Y6Pt13Ga4 [Im-3m] was studied in r2SCAN meta-GGA, where its frequency of the highest phonon mode equals 240 cm⁻¹, its mean vibrational frequency equals 125 cm⁻¹, its Debye temperature θ$_D$ from the average phonon frequency equals 239 K, its widest gap in the phonon density of states equals 46 cm⁻¹, its zero-point energy equals 23.2 meV per atom and its c$_V$(298 K) equals 0.165 kJ/(kg K). cubic Cs$_2$PaCl$_6$ [Fm-3m] was studied in r²SCAN+rVV10, where its frequency of the highest phonon mode equals 309 cm⁻¹, its mean vibrational frequency equals 120 cm⁻¹, its Debye temperature θ$_D$ from the average phonon frequency equals 230 K, its widest gap in the phonon density of states equals 117 cm⁻¹, its zero-point energy equals 22.3 meV per atom and its c$_V$(298 K) equals 0.304 kJ/(kg K). Within r²SCAN+U, monoclinic Na$_2$Mn(SO$_4$)$_2$·2H$_2$O [P2$_1$/c] is found to have a frequency of the highest phonon mode of 3408 cm⁻¹, a highest long-wavelength LO phonon frequency ω$_{LO}$ of 3408 cm⁻¹, a mean vibrational frequency of 710 cm⁻¹, a Debye temperature θ$_D$ from the average phonon frequency of 1361 K, a widest gap in the phonon density of states of 1599 cm⁻¹ and a zero-point energy of 132.0 meV per atom. tetragonal AgCd$_2$GaTe$_4$ [I-42m] was studied in r²SCAN+rVV10, where its frequency of the highest phonon mode equals 210 cm⁻¹, its highest long-wavelength LO phonon frequency ω$_{LO}$ equals 210 cm⁻¹, its mean vibrational frequency equals 109 cm⁻¹, its Debye temperature θ$_D$ from the average phonon frequency equals 209 K, its widest gap in the phonon density of states equals 30 cm⁻¹ and its zero-point energy equals 20.2 meV per atom. InAlAs2 [R3m] was studied in r²SCAN+rVV10, where its frequency of the highest phonon mode equals 378 cm⁻¹, its highest long-wavelength LO phonon frequency ω$_{LO}$ equals 378 cm⁻¹, its mean vibrational frequency equals 191 cm⁻¹, its Debye temperature θ$_D$ from the average phonon frequency equals 367 K, its widest gap in the phonon density of states equals 57 cm⁻¹ and its zero-point energy equals 35.5 meV per atom. Within r2SCAN meta-GGA, orthorhombic La$_2$Rh$_3$Si$_5$ [Ibam] is found to have a frequency of the highest phonon mode of 369 cm⁻¹, a mean vibrational frequency of 206 cm⁻¹, a Debye temperature θ$_D$ from the average phonon frequency of 395 K, a widest gap in the phonon density of states of 21 cm⁻¹, a zero-point energy of 38.3 meV per atom and a c$_V$(298 K) of 0.312 kJ/(kg K). Within r²SCAN+U, epsilon-FeO(OH) is found to have a frequency of the highest phonon mode of 3156 cm⁻¹, a highest long-wavelength LO phonon frequency ω$_{LO}$ of 3156 cm⁻¹, a mean vibrational frequency of 702 cm⁻¹, a Debye temperature θ$_D$ from the average phonon frequency of 1346 K, a widest gap in the phonon density of states of 1839 cm⁻¹ and a zero-point energy of 130.5 meV per atom. Within r2SCAN meta-GGA, Ca2MnAs2 [Ibam] is found to have a frequency of the highest phonon mode of 264 cm⁻¹, a highest long-wavelength LO phonon frequency ω$_{LO}$ of 258 cm⁻¹, a mean vibrational frequency of 158 cm⁻¹, a Debye temperature θ$_D$ from the average phonon frequency of 303 K, a widest gap in the phonon density of states of 0 cm⁻¹ and a zero-point energy of 29.3 meV per atom.